r²SCAN predicts that NiCo2Si2 [Pmma] has a bandwidth of spin-wave excitations of 84 meV.
r²SCAN predicts that Sc2Sr2Sb2S [I4/mmm] has a bandwidth of spin-wave excitations of 195 meV.
r²SCAN gives In5Mn2Zr4 [P2/m] a bandwidth of spin-wave excitations of 422 meV.
r²SCAN predicts that VCuRb2Br6 [P-3m1] has a bandwidth of spin-wave excitations of 12 meV.